First-principles data

C6H4AgN5 [P-1], (011) surface plane, outermost layer H, subsurface CH, CH, C and CN | r²SCAN+rVV10 | surface energy 0.1 J/m²
SrFe2As2 [I4/mmm], (103) surface plane, outermost layer Fe, subsurface As | r²SCAN | surface energy 0.7 J/m²
Th6Mn23-type Hf6Co23, (100) surface plane | r²SCAN | surface energy 2.5 J/m²
Sc6As2S [C2/m], (010) surface plane, 5.6 Å film | r²SCAN | surface energy 1.5 J/m²
ordered CdS0.5Se0.5 [Pmmn], (100) surface plane, 9.7 Å film | r²SCAN+rVV10 (remark: doubtful: it includes the strain energy of another functional's geometry) | surface energy 0.9 J/m²
LaAu3In4 [P4/mmm], (001) surface plane, outermost layer half a layer of Au, subsurface 2 In | r²SCAN | surface energy 1.0 J/m²
CsYMo2O8 [P2/c], (101) surface, ending in O over O and 2 O | r²SCAN | surface energy 0.4 J/m²
SrAg2Bi2 [P4/nmm], (111) surface plane | r²SCAN+rVV10 | surface energy 0.7 J/m²